First-principles data

PBEsol run on SrCr2C2 in #139 finished: unit cell volume (Z = 2) = 137.5 Å³
PBEsol run on Au2CuPbTe4 in #121 finished: conventional cell volume = 485.6 Å³, number of atoms in the cell = 16
MACE-MPA-0 (machine-learned potential) run on V6CuNi in #200 finished: volume of the unit cell = 102.3 Å³, number of atoms in the cell = 8
MS2 run on SrCl2 in Pnnm finished: unit cell volume (6 atoms) = 201.8 Å³
r²SCAN run on Ca5Zn in P4/mmm finished: unit cell volume = 219.4 Å³, number of formula units Z = 1, volume per atom = 36.57 Å³
rev-vdW-DF2 run on HfZr3S6Se2 in P3m1 finished: volume of the unit cell = 279.3 Å³, number of formula units Z = 1
r²SCAN run on La4Zn2Ga in #166 finished: cell volume (hexagonal axes) = 607.5 Å³, number of formula units Z = 3
HSE06 run on Hg2Ga4GeSiP8 in #3 finished: cell volume = 337.0 Å³, number of formula units Z = 1